DFT (r2SCAN) predicts that LaCu4Sb3 (P4/mmm) has a V_zz at the Cu nucleus of -1.44 ×10²¹ V/m², an asymmetry parameter η of the Cu EFG tensor of 0.79, a magnitude of the Cu quadrupole coupling constant of 7.64 MHz and a highest nuclear quadrupole resonance frequency of copper of 4.20 MHz. DFT (r2SCAN) predicts that Co2MnSi (P4/mmm) has a V_zz at the Co nucleus of 3.17 ×10²¹ V/m², an asymmetry parameter η of the Co EFG tensor of 0.84, a magnitude of the Co quadrupole coupling constant of 32.2 MHz, a highest nuclear quadrupole resonance frequency of cobalt of 6.38 MHz, a V_zz at the Mn nucleus of -3.87 ×10²¹ V/m² and an asymmetry parameter η of the Mn EFG tensor of 0.00. r²SCAN+rVV10 gives the manganese niobium sulfide MnNbS₄ (P2/m) a V_zz at the Mn nucleus of 2.14 ×10²¹ V/m², an asymmetry parameter η of the Mn EFG tensor of 0.09, a magnitude of the Mn quadrupole coupling constant of 17.1 MHz, a highest nuclear quadrupole resonance frequency of manganese of 5.11 MHz, a V_zz at the Nb nucleus of 5.66 ×10²¹ V/m² and an asymmetry parameter η of the Nb EFG tensor of 0.29. r²SCAN+U gives the barium cobalt tin oxide BaCo₂Sn₂O₇ (C2/m) a V_zz at the Ba nucleus of -5.07 ×10²¹ V/m², an asymmetry parameter η of the Ba EFG tensor of 0.02, a magnitude of the Ba quadrupole coupling constant of 29.0 MHz, a highest nuclear quadrupole resonance frequency of barium of 14.5 MHz, a V_zz at the Co nucleus of 9.86 ×10²¹ V/m² and an asymmetry parameter η of the Co EFG tensor of 0.14. DFT (r2SCAN) predicts that intermetallic AcPt₂Pb (Pmma) has a V_zz at the Ac nucleus of -14.0 ×10²¹ V/m², an asymmetry parameter η of the Ac EFG tensor of 0.78, a V_zz at the Pb nucleus of -29.8 ×10²¹ V/m² and an asymmetry parameter η of the Pb EFG tensor of 0.86. r²SCAN+rVV10 gives the cesium lithium silver chloride CsLiAgCl₃ (Cmcm) a V_zz at the Cs nucleus of 6.23 ×10²¹ V/m², an asymmetry parameter η of the Cs EFG tensor of 0.01, a magnitude of the Cs quadrupole coupling constant of 0.517 MHz, a highest nuclear quadrupole resonance frequency of cesium of 0.111 MHz, a V_zz at the Li nucleus of 0.044 ×10²¹ V/m² and an asymmetry parameter η of the Li EFG tensor of 0.26. r²SCAN+U gives LaMgMnSnO₆ (Pc) a V_zz at the Mg nucleus of 1.26 ×10²¹ V/m², an asymmetry parameter η of the Mg EFG tensor of 0.27, a magnitude of the Mg quadrupole coupling constant of 6.07 MHz, a highest nuclear quadrupole resonance frequency of magnesium of 1.80 MHz, a V_zz at the La nucleus of -14.5 ×10²¹ V/m² and an asymmetry parameter η of the La EFG tensor of 0.97. DFT (r2SCAN) gives intermetallic La₆Ir₂Pt (P3̄1m) a V_zz at the La nucleus of -8.68 ×10²¹ V/m², an asymmetry parameter η of the La EFG tensor of 0.84, a magnitude of the La quadrupole coupling constant of 43.2 MHz and a highest nuclear quadrupole resonance frequency of lanthanum of 8.57 MHz. DFT (r2SCAN) predicts that intermetallic Zr₂NbIr₉ (P4/mmm) has a V_zz at the Zr nucleus of 0.40 ×10²¹ V/m², an asymmetry parameter η of the Zr EFG tensor of 0.00, a magnitude of the Zr quadrupole coupling constant of 1.71 MHz, a highest nuclear quadrupole resonance frequency of zirconium of 0.513 MHz, a V_zz at the Nb nucleus of -0.77 ×10²¹ V/m² and an asymmetry parameter η of the Nb EFG tensor of 0.00. r²SCAN+rVV10 predicts that La₃PtNTe (P2₁/m) has a V_zz at the N nucleus of -1.23 ×10²¹ V/m², an asymmetry parameter η of the N EFG tensor of 0.34, a magnitude of the N quadrupole coupling constant of 0.610 MHz, a highest nuclear quadrupole resonance frequency of nitrogen of 0.510 MHz, a V_zz at the Te nucleus of 6.95 ×10²¹ V/m² and an asymmetry parameter η of the Te EFG tensor of 0.07. r²SCAN+U predicts that CaMn3O5 (P21/m) has a V_zz at the Ca nucleus of 2.78 ×10²¹ V/m², an asymmetry parameter η of the Ca EFG tensor of 0.49, a magnitude of the Ca quadrupole coupling constant of 2.75 MHz and a highest nuclear quadrupole resonance frequency of calcium of 0.574 MHz. DFT (r2SCAN) predicts that CaCu2GeSi (I4mm) has a V_zz at the Si nucleus of 1.89 ×10²¹ V/m² and an asymmetry parameter η of the Si EFG tensor of 0.00. r²SCAN+rVV10 predicts that the cesium beryllium hafnium sulfide Cs₂BeHfS₄ (Fddd) has a V_zz at the S nucleus of 5.03 ×10²¹ V/m², an asymmetry parameter η of the S EFG tensor of 0.40, a magnitude of the S quadrupole coupling constant of 8.45 MHz and a highest nuclear quadrupole resonance frequency of sulfur of 4.33 MHz. r²SCAN+rVV10 gives KCePuS4 (Imma) a V_zz at the K nucleus of -0.22 ×10²¹ V/m², an asymmetry parameter η of the K EFG tensor of 0.16, a magnitude of the K quadrupole coupling constant of 0.325 MHz and a highest nuclear quadrupole resonance frequency of potassium of 0.163 MHz. r²SCAN+rVV10 gives the potassium cerium sulfide KCe₂S₆ (Immm) a V_zz at the K nucleus of 0.19 ×10²¹ V/m², an asymmetry parameter η of the K EFG tensor of 0.48, a magnitude of the K quadrupole coupling constant of 0.272 MHz and a highest nuclear quadrupole resonance frequency of potassium of 0.141 MHz. DFT (r2SCAN) gives intermetallic Pd₃Pt₂Zn (Cmmm) a V_zz at the Zn nucleus of -0.70 ×10²¹ V/m², an asymmetry parameter η of the Zn EFG tensor of 0.36, a magnitude of the Zn quadrupole coupling constant of 2.08 MHz and a highest nuclear quadrupole resonance frequency of zinc of 0.608 MHz.